Calculated properties

formula	space group	theory	result
In2O	No. 224	vdW-DF	volume of the unit cell 159.3 Å³; number of atoms in the cell 6; volume per atom 26.54 Å³
Hg4Zn4Se7S	No. 1	DFT (LDA)	volume of the unit cell 388.5 Å³; number of formula units Z 1; volume per atom 24.28 Å³